According to r2SCAN+U, Na<sub>2</sub>CuFeO<sub>4</sub> in P2/m, no. 10 (remark: the magnetic order is undecided) has a net magnetic moment of 0.00 μB/formula unit.
According to r2SCAN, GeSeS in P2<sub>1</sub>/c, no. 14 has a magnetic moment of 0.00 μB per formula unit.
According to r2SCAN+D4, SbS<sub>24</sub>I<sub>3</sub> in R3m, no. 160 has a net magnetic moment of 0.00 μB/formula unit.
At the r2SCAN level, MgMn3Rh3P4 in P-6m2 shows a total spin moment per formula unit of 0.00 μB.
According to r2SCAN+rVV10, hafnium trisulfide (HfS<sub>3</sub>) in P2<sub>1</sub>/m, no. 11 has a magnetic moment of 0.00 μB per formula unit.
According to rSCAN, SrCaMn<sub>2</sub>Bi<sub>4</sub> in P4mm, no. 99 (remark: not the ground state) has a total magnetic moment of 8.83 μB per formula unit.
At the r2SCAN level, LaCoNiH<sub>6</sub> in P-6m2, no. 187 shows a total spin moment of 1.24 μB/formula unit.
At the r2SCAN level, Ba3MnTa2O9 in P-3m1 (remark: other calculations of this phase find no net moment) shows a net magnetic moment of 5.00 μB per formula unit.
At the PBEsol level, LuCuSi in P6<sub>3</sub>mc, no. 186 shows a net moment per formula unit of 0.00 μB.
At the r2SCAN level, Ti<sub>4</sub>SnSi<sub>7</sub> in P-1, no. 2 shows a magnetic moment of 0.00 μB/formula unit.
At the r2SCAN level, Sc<sub>5</sub>WRu<sub>6</sub> in Cmmm, no. 65 shows a total spin moment per formula unit of 0.00 μB.
According to r2SCAN, ZrGaGe in I4<sub>1</sub>/amd, no. 141 has a magnetic moment of 0.00 μB/formula unit.